As measured, BiSbTe3 (R-3m) has a thermal conductivity of 0.6 W/(m K) (single crystal, in the basal plane, 298 K, lattice part, p-type).
Q: What does r2SCAN+rVV10 give for BiSbTe3 (P21/m) (temperature: 300)?
A: The lattice thermal conductivity in its best direction at 300 K by the Boltzmann equation in r2SCAN is 1.88 W/(m K), the mean lattice thermal conductivity with one isotope of each element at 300 K by the Boltzmann equation in r2SCAN is 1.34 W/(m K), the share of the heat-carrying phonons' scattering that is by four-phonon collisions at 300 K by the Boltzmann equation in r2SCAN is 7.2 %, the free path beyond which half of the heat is carried at 300 K by the Boltzmann equation in r2SCAN is 29.7 nm, the lattice thermal conductivity along a at 300 K by the Boltzmann equation in r2SCAN is 1.58 W/(m K) and the lattice thermal conductivity along b at 300 K by the Boltzmann equation in r2SCAN is 1.88 W/(m K).

Task: estimate the r2SCAN+rVV10 result for SrSn4Te5 (I4) (temperature: 300).
Answer: lattice thermal conductivity in its best direction at 300 K by the Boltzmann equation in r2SCAN 1.18 W/(m K), mean lattice thermal conductivity with one isotope of each element at 300 K by the Boltzmann equation in r2SCAN 1.00 W/(m K), share of the heat-carrying phonons' scattering that is by four-phonon collisions at 300 K by the Boltzmann equation in r2SCAN 26.0 %, free path beyond which half of the heat is carried at 300 K by the Boltzmann equation in r2SCAN 2.9 nm, lattice thermal conductivity along a at 300 K by the Boltzmann equation in r2SCAN 0.90 W/(m K) and lattice thermal conductivity along b at 300 K by the Boltzmann equation in r2SCAN 0.90 W/(m K)

Task: estimate the r2SCAN+rVV10 result for beta-platinum diiodide.
Answer: lattice thermal conductivity in its best direction at 300 K by the Boltzmann equation in r2SCAN 1.99 W/(m K)

Task: estimate the r2SCAN+rVV10 result for Ta2Fe4ZnSi (P4/mmm) (temperature: 300).
Answer: lattice thermal conductivity in its best direction at 300 K by the Boltzmann equation in r2SCAN 21.59 W/(m K), mean lattice thermal conductivity with one isotope of each element at 300 K by the Boltzmann equation in r2SCAN 21.44 W/(m K), share of the heat-carrying phonons' scattering that is by four-phonon collisions at 300 K by the Boltzmann equation in r2SCAN 1.8 %, free path beyond which half of the heat is carried at 300 K by the Boltzmann equation in r2SCAN 83.3 nm, lattice thermal conductivity along a at 300 K by the Boltzmann equation in r2SCAN 21.59 W/(m K) and lattice thermal conductivity along b at 300 K by the Boltzmann equation in r2SCAN 21.59 W/(m K)

Q: What does r2SCAN+rVV10 give for Cd2HgS3 (Cc)?
A: The lattice thermal conductivity in its best direction at 300 K by the Boltzmann equation in r2SCAN is 1.02 W/(m K).

Q: What does r2SCAN give for AlZn2AgO4 (I-42m)?
A: The lattice thermal conductivity in its best direction at 300 K by the Boltzmann equation in r2SCAN is 4.49 W/(m K).

Q: What does r2SCAN+rVV10 give for GaCdSbTe (R3m) (temperature: 300, grain: 50)?
A: The lattice thermal conductivity in its best direction at 300 K by the Boltzmann equation in r2SCAN is 7.45 W/(m K), the mean lattice thermal conductivity with one isotope of each element at 300 K by the Boltzmann equation in r2SCAN is 7.10 W/(m K), the share of the heat-carrying phonons' scattering that is by four-phonon collisions at 300 K by the Boltzmann equation in r2SCAN is 21.8 %, the free path beyond which half of the heat is carried at 300 K by the Boltzmann equation in r2SCAN is 52.3 nm, the lattice thermal conductivity along a at 300 K by the Boltzmann equation in r2SCAN is 7.45 W/(m K) and the lattice thermal conductivity along b at 300 K by the Boltzmann equation in r2SCAN is 7.45 W/(m K).

Task: estimate the r2SCAN+rVV10 result for Ca3Se2S (Cc).
Answer: lattice thermal conductivity in its best direction at 300 K by the Boltzmann equation in r2SCAN 3.12 W/(m K)